DFT results

| Crystal | Space group | System | Theory | Remark | Result |
|---|---|---|---|---|---|
| RuO2(101) (P42/mnm) on a FeAs2(010) (Pnnm) substrate | - | - | r2SCAN+rVV10 with HSE06 band edges | this method failed a lab check: a barrier's change between two metals on one substrate | barrier height ΦBn 0.35 eV; barrier height ΦBp 0.97 eV |
| hafnium zirconate | P-4m2, No. 115 | - | r²SCAN | - | NLO coefficient d_powder 0.86 pm/V; maximum SHG coefficient d for parallel pump and harmonic polarizations 1.17 pm/V; Miller's ratio 0.014 pm/V |
| Y2CdGe2 | P4/mbm | (100) surface, ending in half a plane of Cd over Ge | r²SCAN | - | WF 4.01 eV |
| BiFMgO2 | P21/m, No. 11 | - | r²SCAN | - | dNN(Mg–F) 1.90 Å; dNN(Mg–O) 2.02 Å; dNN(Bi–O) 2.09 Å |
| Al2Au2LaZn | P-3m1, No. 164 | - | r²SCAN | - | Drude plasma frequency 5.09 eV; Fermi velocity vF (rms) 6.18 ×10⁵ m/s; figure of merit ρ0λ 12.7 ×10⁻¹⁶ Ω m²; minimum plasma frequency 3.60 eV; maximum plasma frequency 5.68 eV; ρλ along the most favorable axis 10.7 ×10⁻¹⁶ Ω m² |
| Al4Ni2ScY | Amm2, No. 38 | - | r²SCAN | - | electric field gradient (EFG) Vzz at yttrium nuclei -6.99 ×10²¹ V/m²; quadrupole asymmetry parameter for yttrium 0.97; electric field gradient (EFG) Vzz at scandium nuclei -3.38 ×10²¹ V/m²; quadrupole asymmetry parameter for scandium 0.49; modulus of the scandium nuclear quadrupole coupling e²Qq/h 18.0 MHz; highest Sc NQR frequency 3.76 MHz |
| IrPtRh6 | P4/mmm, No. 123 | - | r²SCAN | - | second-order elastic constant C11 461 GPa; second-order elastic constant C12 211 GPa; second-order elastic constant C13 209 GPa; second-order elastic constant C33 457 GPa; second-order elastic constant C44 191 GPa; second-order elastic constant C66 203 GPa |
| C21H17ClFN3O2 | P1 | - | r2SCAN+rVV10 shifted to the HSE06 gap | - | refractive index n (λ → ∞) 1.77; electronic contribution to the dielectric constant 3.14; refractive index at 589 nm 1.82; Δn (long-wavelength limit) 0.279; birefringence (λ = 589 nm) 0.324; Vd 21 |
| AlO13Pb4Sb3 | R3m, No. 160 | - | r2SCAN shifted to the HSE06 gap | - | refractive index perpendicular to the c axis at 589 nm 2.28; index of refraction along c at a wavelength of 589 nm 2.30 |
| KZnUTe3 | P21/m | - | r2SCAN+rVV10 | - | avg. Bader charge (K) 0.81 e; avg. Bader charge (Zn) 0.54 e; avg. Bader charge (U) 1.68 e; avg. Bader charge (Te) -1.01 e |
| As5Cu2KLiMn5 | P4/nmm, No. 129 | double counting: fixed, kelvin: 600 | r2SCAN+DMFT at 600 K with a fixed double counting | - | minimum of the magnetic-ion character at the VBM and at the CBM (DMFT, 0 if gapless or if the gap is set by a wide band) 0.00 % |
| Ba2(ClO2)4·7H2O | C2/c, No. 15 | - | r2SCAN+rVV10 shifted to the HSE06 gap | - | direct optical absorption onset E_onset at 1 μm⁻¹ 4.75 eV; computed offset of the absorption onset above the band gap 0.29 eV; direct optical absorption onset E_onset at 10 μm⁻¹ 7.15 eV; optical absorption coefficient for vertical transitions at a wavelength of 589 nm 0.00 per μm; ideal PCE at 0.5 μm absorber thickness (direct transitions only) 0.0 % |
| AgNaO4PTl | I-4, No. 82 | lattice fixed to that of KNaTlPO4 | PBEsol | - | conduction-band effective mass 0.64 m_0 |
| GeI2N2 | C2/m, No. 12 | - | r2SCAN+rVV10 | - | modulus of the nitrogen nuclear quadrupole coupling e²Qq/h 5.68 MHz; highest N NQR frequency 4.27 MHz; electric field gradient (EFG) Vzz at iodine nuclei 1.11 ×10²¹ V/m²; quadrupole asymmetry parameter for iodine 0.16; modulus of the iodine nuclear quadrupole coupling e²Qq/h 18.4 MHz; highest I NQR frequency 5.49 MHz |
| MoS6TaZr | P3m1, No. 156 | - | rVV10 | - | density of states within about 0.2 eV of the Fermi energy 0.429 states/eV per atom; Hill shear modulus 25.23 GPa; modulus of elasticity (Hill average) 64.99 GPa; single-crystal elastic constant C11 165.2 GPa; single-crystal elastic constant C12 62.92 GPa; single-crystal elastic constant C13 11.62 GPa |
| Ir3Ge2P2 | P21/c | - | r²SCAN | - | average interband dielectric loss factor ε″ over the 800–2500 nm band 23 |
| C16H28Cu4I4N4O2S2 | P-1, No. 2 | - | r2SCAN+rVV10 | - | energy above the ground-state hull 180 meV per atom; atomisation energy per atom 4.23 eV per atom; density 2.64 g cm⁻³; formation energy E_f calculated with spin–orbit coupling (SOC) -0.190 eV per atom |
| (0001)-oriented Hf5NiSn3 surface | P63/mcm, No. 193 | top layer a half layer of Hf2Ni, then Hf3Sn3 | r²SCAN | - | surface energy γ 1.57 J/m² |
| NiSb4Y2 | P-4m2, No. 115 | - | r2SCAN+rVV10 | - | ε2 at 3 eV excluding the intraband (Drude) term 11; ε2 at 5 eV excluding the intraband (Drude) term 8.9 |
| monolayer BiOCl in contact with Al(100) | - | - | r2SCAN+rVV10 with HSE06 band edges | this method failed a lab check: a barrier's change between two contacts, against spectra | barrier height ΦBp 3.71 eV |
| Ga3P2Sb | Cm, No. 8 | - | MS-PBEl | doubtful: it includes the strain energy of another functional's geometry | formation energy per atom -0.24 eV per atom |
| AgMgPd4 | C2/m, No. 12 | - | r²SCAN | - | average interband dielectric loss factor ε″ over the 800–2500 nm band 32 |
| Zn2Sn2SbP3 | C2 | at 600 K | r2SCAN+rVV10 | - | lattice thermal conductivity 8.0 W m-1 K-1; isotopically pure κph 8.2 W m-1 K-1; lattice thermal conductivity of a polycrystal with 100 nm grains 3.9 W m-1 K-1; lattice heat diffusivity 4.8 mm²/s; volumetric specific heat at constant volume 1.67 MJ/(m³ K); heat-capacity-weighted mean anharmonic linewidth relative to frequency (%) 1.4 |
| Ba3Sr6La6Al6Re4O35 | Immm | (101) surface | r²SCAN | - | surface energy γ 1.41 J/m² |